DFT results

Compound, Symmetry, Method, CIE L*, "CIELAB a* (+ red, − green)", Colour coordinate b*, Chroma C*
Sc₃NiRh₂In₃, P6̄2m, r2SCAN, 77, -1, 3, 3
SrNiPtGe₂, I4̄m2, r2SCAN, 69, 2, -8, 8
Pt₂As, C2/m, r2SCAN, 79, 3, 2, 3
YZr2Ga6, P6/mmm, r2SCAN, 76, 1, 4, 4
SrYZn4, P6/mmm, r2SCAN, 74, 8, 2, 8
CaScAuSn, F4̄3m, r2SCAN, 75, -4, -1, 4
Ca₂SnN₂, Cmce, r2SCAN, 55, 0.00, -8, 8
EuGe2-type CaSi₂, P3̄m1, r2SCAN, 73, -3, 5, 6